DFT-r2SCAN run on Al3CoZr (Pnma) finished: colour parameter L* = 73, CIELAB a* = 1, b* value = -2, C* = 2